compound; symmetry; theory; formation energy [eV per atom]
monoclinic LaMn7O12; -; r2SCAN+U; -2.3
AcRu4P12; Im-3; r2SCAN meta-GGA; -0.8